Simulation summary

hexagonal CaZnOS (P6₃mc), calcium-site vacancy
functional: r2SCAN with HSE06 band edges
transition level above valence band (+4/-1): 1.01 eV
transition level below conduction band (+4/-1): 3.03 eV
transition level above valence band (-1/-2): 1.31 eV
transition level below conduction band (-1/-2): 2.73 eV

monoclinic Ba₂BiNbO₆ (C2/m)
functional: MACE-MPA-0+D3(BJ) (machine-learned potential)
lowest optical phonon at the zone centre (negative if imaginary): 47.83 cm⁻¹

orthorhombic Ni₄B₃ (Pnma)
functional: r2SCAN+DMFT at 600 K with a fixed double counting
magnetic ions' share of the states at the poorer edge of the gap by DMFT, taken as 0 if there is no gap or a wide band sets it: 0.00 %

tetragonal YBiO₂I₂ (P4mm)
functional: r2SCAN+rVV10
calculated band gap: 2.21 eV

orthorhombic Cu₅Ga₃ (Cmmm)
functional: r2SCAN meta-GGA
plasma frequency: 8.14 eV
rms Fermi velocity: 11.0 ×10⁵ m/s
resistivity times mean free path: 8.59 ×10⁻¹⁶ Ω m²
lowest plasma frequency: 7.78 eV
highest plasma frequency: 8.37 eV
resistivity times mean free path along best axis: 8.30 ×10⁻¹⁶ Ω m²

hexagonal Y₂O₂S, 300 K
functional: r2SCAN meta-GGA
frequency below which heat is carried in 100 nm grains (50%): 117 cm-1
frequency below which heat is carried in 100 nm grains (90%): 227 cm-1

monoclinic Tl₂Ge₂Se₅ (C2/c)
functional: r2SCAN+rVV10
bulk modulus: 21 GPa

trigonal Cs₂ZrF₆ (P3̄m1), strontium substituting for cesium
functional: r2SCAN with HSE06 band edges
remark: further charges may be stable
transition level above valence band (+1/0): 7.12 eV
transition level below conduction band (+1/0): 2.10 eV

rhombohedral LaPd₂Al (R3̄m)
functional: DFT (PBEsol)
density of states within about 0.2 eV of the Fermi level: 0.510 states/eV per atom
mean Fermi velocity: 5.404 10⁵ m/s
shear modulus (Hill average): 32.84 GPa
Young's modulus (Hill average): 88.17 GPa
elastic constant C11: 157.6 GPa
elastic constant C12: 73.86 GPa

orthorhombic PbMgSnSe₃ (Imm2)
functional: DFT-LDA
volume: 24.5 Å³/atom

rhombohedral CoNiAl₆ (R3m)
functional: BEEF-vdW
density of states within about 0.2 eV of the Fermi level: 0.683 states/eV per atom
spin polarisation near the Fermi level: -37.00 %
largest spin moment on one atom: 1.400 μB

orthorhombic HoPtGe₂ (Immm)
functional: r2SCAN meta-GGA
permittivity at 633 nm (ε1): 6.5
permittivity at 633 nm (ε2): 20

film of TaP(001) [I4₁md] on In(001) [I4/mmm]
functional: r2SCAN+rVV10
shortest distance across: 3.00 Å

2H-WS2 (P63/mmc), C on S's site
functional: HSE06 hybrid DFT
remark: further charges may be stable
emission width at 300 K (electron capture at charge 0): 0.19 eV

AlInP₂(112) [P4̄m2] [zincblende (110)] deposited on ZnSnP₂(110) [I4̄2d], lattice match 2
functional: HSE06 hybrid DFT
remark: not checked against measurements
valence offset (film less substrate): -0.28 eV
conduction offset (film less substrate): 0.19 eV

trigonal Ba₃Mn₂MoO₉ (P3̄m1)
functional: HSE06 hybrid DFT
calculated band gap: 0.00 eV